single-layer palladium disulfide on an antimony (0001) electrode by r2SCAN+rVV10 -> unrelaxed W_sep 0.337 J/m², vertical separation dz at the interface 2.85 Å, contact work function 4.41 eV, change in vacuum level upon adsorption of the 2D material 0.107 eV
C10H10Cl6N2Pt in Ibam by r2SCAN+rVV10 -> E above hull 173 meV atom⁻¹, cohesive energy Ec 4.57 eV atom⁻¹, volumetric mass density 2.63 g/cm^3, heat of formation with spin-orbit effects included -0.294 eV atom⁻¹
strontium orthoarsenate in R3̄m, rhombohedral, (011̄8) surface by r2SCAN+rVV10 -> surface energy 0.96 J/m²
SrNi₂Ga₂ in P4/nmm, tetragonal by r2SCAN -> Bader partial charge averaged over Sr sites 1.36 e, Bader partial charge averaged over Ni sites -0.58 e, Bader partial charge averaged over Ga sites -0.10 e